Computed values

Task: estimate the r2SCAN meta-GGA result for Pd5Ge2 in C2/c.
Answer: shear modulus μ 24.2 GPa, Young's modulus 68.8 GPa, negative ratio of transverse to axial strain 0.42, calculated density 10.5 g/cm3, bulk modulus under hydrostatic loading 138 GPa and universal elastic anisotropy index 4.0

Task: estimate the r2SCAN+rVV10 result for Hg2TeS in I-42d.
Answer: shear modulus μ 13.0 GPa, Young's modulus 36.0 GPa, negative ratio of transverse to axial strain 0.38, calculated density 7.80 g/cm3, bulk modulus under hydrostatic loading 51.0 GPa and universal elastic anisotropy index 1.3

Q: What does r2SCAN meta-GGA give for Sr4Pd2Al3 in C2/m?
A: The shear modulus μ is 17.3 GPa, the Young's modulus is 44.4 GPa, the negative ratio of transverse to axial strain is 0.28, the calculated density is 4.18 g/cm3, the bulk modulus under hydrostatic loading is 33.6 GPa and the universal elastic anisotropy index is 1.0.

Task: estimate the r2SCAN meta-GGA result for SrPtAgGa2 in P4/nmm.
Answer: shear modulus μ 21.7 GPa, Young's modulus 59.8 GPa, negative ratio of transverse to axial strain 0.38, calculated density 8.48 g/cm3, bulk modulus under hydrostatic loading 82.7 GPa and universal elastic anisotropy index 1.1